Simulation summary

## C₁₀H₁₆N₆O₄S in P-1
r2SCAN+rVV10 results
electrons per atom (filled shells, N 2p): 3.7
band centre from the valence band top (filled shells, N 2p): -4.78 eV
electrons per atom (filled shells, S 3p): 1.4
band centre from the valence band top (filled shells, S 3p): -6.68 eV

## (001)-oriented NdRh₂Ge₂ surface in I4/mmm, half a layer of Nd termination above Ge
r²SCAN results
tensile surface stress averaged over directions: 0.6 N/m

## Bi₂Cu₂HfO₄Se₂ in I4/mmm
r2SCAN with spin–orbit coupling results
valence spin splitting: 0.00 meV
valence spin splitting coefficient α: 0.00 eV Å
conduction spin splitting: 0.00 meV
conduction spin splitting coefficient α: 0.00 eV Å

## Mg₂Ag₃Zn in Cmmm
r²SCAN results
elastic constant (C44): 62.0 GPa
elastic constant (C55): 53.7 GPa
elastic constant (C66): 14.3 GPa

## Ce3CCl5 in C2/c
r2SCAN+U results
formation energy: -2.2 eV per atom

## Sc2CS in P63/mmc
r²SCAN results
volume: 15 Å³ per atom

## (110)-oriented MgPd₂PtO₆ surface in Cmmm, O termination above PdPt
r²SCAN results
work function: 5.0 eV

## MgAg₂Zn in Fm-3m
r²SCAN results
electron phonon coupling lambda: 0.32
three lowest branches share of lambda: 44 %
superconducting temperature: 0.00 K
superconducting temperature anisotropic: 0.00 K
Sommerfeld coefficient with phonon enhancement: 3.1 mJ/(K² mol of formula units)
states of both spins at Fermi level: 0.25 per eV per atom

## Ca₂Ni₄ZnGe₃ in P-4m2
r²SCAN results
remark: metallic, and in good metals electrons carry most of the heat
bulk over shear modulus: 3.11
longitudinal sound speed: 4.95 km/s
transverse sound speed: 2.35 km/s
mean sound speed: 2.64 km/s
Debye temperature: 312 K
minimum lattice thermal conductivity: 0.84 W/(m K)

## Ti4PdBi in C2/m
r²SCAN results
mean Bader charge (Ti): 0.68 e
mean Bader charge (Pd): -1.56 e
mean Bader charge (Bi): -1.16 e

## Fe₂Pd₅Au₅ in C2/m
r²SCAN results
magnetic moment: 0.0 μB per atom

## a-Sn-In-Zr-Zn-O (cation ratio Sn:In:Zr:Zn = 36:35:17:12)
r2SCAN+rVV10 results
remark: a learned potential made the glass
electronic dielectric constant: 4.37
static dielectric constant: 16.3

## C₂₀H₁₇GeN in P-1
r2SCAN+rVV10 results
electrons per atom (filled shells, Ge 4p): 1.8
band centre from the valence band top (filled shells, Ge 4p): -2.59 eV
electrons per atom (filled shells, C 2p): 2.9
band centre from the valence band top (filled shells, C 2p): -3.78 eV

## Y₂CoGa₃ in Cm
r²SCAN results
electrons per atom (filled shells, Ga 4p): 2.3
band centre from the Fermi level (filled shells, Ga 4p): -2.63 eV

## RbNa₂BO₃ in Pmmn, fluorine at the oxygen position, Wyckoff position 2b at (0.25, 0.75, 0.96)
r2SCAN with HSE06 band edges results
zero phonon line (hole capture at charge 0): 4.00 eV
relaxation energy (hole capture at charge 0): 2.83 eV
mean phonon energy (hole capture at charge 0): 75 meV
lower bound on the Huang Rhys factor (hole capture at charge 0): 37.7
classical barrier to nonradiative capture (hole capture at charge 0): 0.12 eV
emission peak if radiative (hole capture at charge 0): 1.17 eV

## VCrRh₁₀ in Imm2
SevenNet-0 (machine-learned potential) results
volume: 14 Å³ per atom